Task: estimate the DFT-r2SCAN result for Ti6Pd5Pt (space group Immm).
Answer: C11 217 GPa, C12 135 GPa, C13 151 GPa, C22 269 GPa, C23 139 GPa and C33 213 GPa

Task: estimate the DFT-r2SCAN result for TiIn (space group P4/mmm).
Answer: calculated band-gap energy 0.00 eV

Q: What does r2SCAN+U give for Ba2CrNbO6 (space group Fm-3m)?
A: The VB1–VB2 splitting in the spin channel of the VBM is 0.26 eV.

Q: What does HSE06 with spin–orbit coupling give for CB electrons in SrTi2O5 (space group Cmcm)?
A: The thermopower at 300 K for a doping level of 1e+18 cm⁻³ is -621 μV/K, the thermopower at 300 K for a doping level of 1e+19 cm⁻³ is -424 μV/K, the thermopower at 300 K for a doping level of 1e+20 cm⁻³ is -236 μV/K and the thermopower at 300 K for a doping level of 1e+21 cm⁻³ is -77 μV/K.

Task: estimate the DFT-r2SCAN result for Pd2AgAu (space group Imma).
Answer: average net Bader charge per Pd atom -0.02 e, average net Bader charge per Ag atom 0.23 e and average net Bader charge per Au atom -0.20 e

Q: What does HISS+SOC give for 15R-zinc sulfide (space group R3m)?
A: The calculated band-gap energy is 3.95 eV.
In experiments on ZnS (β, zincblende, F-43m), the band gap is 3.84 eV.

Q: What does DFT-r2SCAN give for Sc6GaS5 (space group C2/m)?
A: The volume is 18.3 Å³ per atom.

Q: What does DFT-r2SCAN give for Pb2GdSbO6 (space group C2/m)?
A: The m*_h,b is 1.1 m0, the hole effective mass m_h* at 6° from [100] is 1.5 m0 and the hole effective mass at 6° from the c* axis is 3.2 m0.

Q: What does DFT-r2SCAN give for CsPd2F5 (space group Imma) (at 300 K)?
A: The median group speed of heat-carrying modes in the direction of poorest heat conduction is 1.1 km/s and the median lifetime of phonons carrying heat along the worst-conducting direction is 7.4 ps.

Task: estimate the r2SCAN with spin–orbit coupling result for CB electrons in C6H6CdN4O4 (space group P-1) (remark: The electrons are so heavy that they may hop rather than move in bands, which the calculation assumes).
Answer: thermopower at 900 K for a doping level of 1e+18 cm⁻³ -762 μV/K, thermopower at 900 K for a doping level of 1e+19 cm⁻³ -564 μV/K, thermopower at 900 K for a doping level of 1e+20 cm⁻³ -365 μV/K and thermopower at 900 K for a doping level of 1e+21 cm⁻³ -167 μV/K

Q: What does DFT-r2SCAN give for BaAl3 (space group P63/mmc)?
A: The enthalpy of formation is -0.20 eV/atom.

Task: estimate the DFT-r2SCAN result for NaCrSeS (space group R3m) (at 300 kelvin).
Answer: lattice heat conductivity 6.6 W m-1 K-1, isotopically pure lattice thermal conductivity 6.8 W m-1 K-1, lattice thermal conductivity at a crystallite size of 100 nm 5.1 W m-1 K-1, lattice component of thermal diffusivity 3.3 mm²/s, constant-volume volumetric heat capacity ρc_v 1.99 MJ/(m³ K) and heat-capacity-weighted anharmonic linewidth-to-frequency ratio in percent 1.2